Task: estimate the DFT-r2SCAN result for Al3 Ti1 Zr2 (P4/mmm).
Answer: unit cell volume (6 atoms) 109.1 Å³

Q: What does GFN1-xTB (tight binding) give for In6GaAlN8 (Pm)?
A: The unit cell volume is 257.8 Å³ and the number of atoms in the cell is 16.

Q: What does SCAN give for I1 N2 Sc1 V2 (P$\bar{6}$m2)?
A: The unit cell volume is 83.46 Å³ and the number of formula units Z is 1.

Task: estimate the DFT-HSE06 result for Ca4 Se3 Sn2 Te3 (C2/m).
Answer: unit cell volume (24 atoms) 713.6 Å³

Q: What does DFT-HSE06 give for CuAuInAlTe4 (I-4)?
A: The unit cell volume is 484.1 Å³ and the number of formula units Z is 2.

Task: estimate the SevenNet-0 (machine-learned potential) result for As1 F3 O4 Sn3 (R3).
Answer: unit cell volume (hexagonal axes) 655.0 Å³, number of atoms in the cell 33 and volume per atom 19.85 Å³

Task: estimate the rev-vdW-DF2 result for As1 Bi12 Sb3 (R3m).
Answer: unit cell volume (hexagonal axes, 48 atoms) 1668 Å³

Task: estimate the DFT-r2SCAN result for C3 Hf2 Ti1 (Immm).
Answer: unit cell volume (Z = 2) 141.1 Å³